When C-type aluminium metaphosphate (Cc, #9) is calculated with DFT-r2SCAN, the formation enthalpy is -2.55 eV per atom.

When tetragonal Al₂RhRu₂Nb (P4mm, #99) is calculated with r2SCAN+SOC (remark: doubtful: it includes the strain energy of another functional's geometry), the formation enthalpy is -0.73 eV per atom.

When orthorhombic Pt₃Ti (Pmmn, #59) is calculated with DFT-PBEsol, the formation enthalpy is -0.85 eV per atom.

We ran DFT-r2SCAN on hexagonal MgK₆O₄ (P6₃mc, #186) and found that its formation enthalpy is -1.51 eV per atom.

We ran optB88-vdW on orthorhombic BiBa₃As₄ (Immm, #71) and found that its formation enthalpy is -0.90 eV per atom.

When orthorhombic NiV₁₁ (Immm, #71) is calculated with PET-OMat-S (machine-learned potential), the formation enthalpy is -0.05 eV per atom.

When triclinic Na₂SnO₂ (sodium stannite) (P1̄, #2) is calculated with r2SCAN+rVV10, the formation enthalpy is -1.60 eV per atom.

When In3GaAlAs5 (Imm2) is calculated with DFT-r2SCAN, the formation enthalpy is -0.44 eV per atom.

We ran r2SCAN+rVV10 on tetragonal Ag₃Rb₄Cl₁₀ (I4/mmm, #139) and found that its formation enthalpy is -1.47 eV per atom.

When CaCu5-type lanthanum pentanickel is calculated with revTPSS, the formation enthalpy is -0.22 eV per atom. When it is measured, the formation enthalpy is -159.1 kJ/mol (298 K, HCl solution calorimetry).

When Ba2ZrSnO6 (Fm-3m) is calculated with DFT-r2SCAN, the formation enthalpy is -3.06 eV per atom.

When MgZn3Po4 (P-43m) is calculated with DFT-HSE06, the formation enthalpy is -0.48 eV per atom.